DFT results

PBE force theorem, Monte Carlo predicts that Ca2Ni17 in R-3m (transition: Curie) has a Curie temperature by the force theorem of 260 K.

PBE force theorem, Monte Carlo gives CoFeSi in P-3m1, #164 (transition: Curie) a Curie temperature by the force theorem of 779 K.

PBE force theorem, Monte Carlo gives Cu3MnO5 in C2221, #20 (transition: Curie) a Curie temperature by the force theorem of 197 K.

PBE force theorem, Monte Carlo gives Fe5Hf in F-43m, #216 (transition: Curie) a Curie temperature by the force theorem of 1389 K.

PBE force theorem, Monte Carlo predicts that CoIrMnSi in F-43m, #216 (transition: Curie) has a Curie temperature by the force theorem of 1030 K.

PBE force theorem, Monte Carlo predicts that CuH2MnNi6 in Fm-3m, #225 (transition: Curie) has a Curie temperature by the force theorem of 259 K.

PBE force theorem, Monte Carlo predicts that CaFeO3 in Pnma (transition: Curie) has a Curie temperature by the force theorem of 343 K.

PBE force theorem, Monte Carlo predicts that CuFeF6 in P21/c (transition: Curie) has a Curie temperature by the force theorem of 707 K.

PBE force theorem, Monte Carlo gives FeB-type MnB in Pnma (transition: Curie) a Curie temperature by the force theorem of 937 K. Measurements on it find a Curie temperature of 578 K.

PBE force theorem, Monte Carlo gives MnAlSi in P4/nmm (transition: Curie) a Curie temperature by the force theorem of 434 K.

PBE force theorem, Monte Carlo gives γ′-Fe3NPd (transition: Curie) a Curie temperature by the force theorem of 897 K.

PBE force theorem, Monte Carlo gives HfMnP in Pnma (transition: Curie) a Curie temperature by the force theorem of 642 K.